{"compound": "Fe1 Hf1 O6 Sr2", "space_group": "P4/mmm", "method": "hybrid DFT (HSE06)", "calculated energy gap for one spin direction [eV]": 2.22}